Simulation summary

Calculations on an AuO8PtS2(10-1) slab (C2/m) (outermost layer O, subsurface 3 O, from the bulk band edges) with r2SCAN yield a surface ionisation energy of 7.4 eV. With PBEsol, we obtain for a (001) film of SrCo4Ge6 (about 8 Å thick (on the ordered crystal's own axes)) an ionisation energy of 4.4 eV. With HSE06, we obtain for an O8Sr6Zr(210) slab (Fm-3m) (outermost layer O, subsurface Sr4O2, from the bulk band edges) a surface ionisation energy of 4.8 eV. With HSE06, we obtain for the (110) surface of KYb(BH4)4 (C2/c) (ending in half a plane of K over 4 H, from the bulk band edges) a surface ionisation energy of 8.2 eV.